First-principles data

When MgRhGe3 in I4mm is calculated with PET-OMat-S (machine-learned potential), the volume of the unit cell is 187.3 Å³ and the number of atoms in the cell is 10.

We ran DFT-HSE06 on InRhF$_6$ in R-3 and found that its volume of the unit cell (hexagonal axes, Z = 3) is 330.5 Å³.

When Ra$_2$CmMoO$_6$ in I4/mmm is calculated with r2SCAN+U, the volume of the unit cell is 319.8 Å³ and the number of atoms in the cell is 20.

When ZrTiGe$_2$O$_8$ in Immm is calculated with MACE-MPA-0 (machine-learned potential), the volume of the unit cell is 261.4 Å³ and the number of formula units Z is 2.